DFT results

According to r2SCAN+rVV10, Th3P4-type Th<sub>3</sub>Sb<sub>4</sub> (remark: without LO-TO splitting) has a maximum zone-center phonon frequency (no LO-TO splitting) of 149 cm^-1.